Calculated properties

Q: What does r²SCAN give for In2CuSn3 [P63/mmc]?
A: The volume of the unit cell (Z = 2) is 304.9 Å³ and the volume per atom is 25.41 Å³.

Q: What does r²SCAN+U+rVV10 give for VPbKCl₆ [P312, No. 149]?
A: The volume of the unit cell is 263.6 Å³ and the number of formula units Z is 1.